[r2SCAN+U] MgTi3O4 [P-1]: volume per atom = 10.7 A^3/atom
[r2SCAN with HSE06's shift] amorphous Ge42S35Se23 (remark: a learned potential made the glass): index of refraction at 1550 nm = 2.716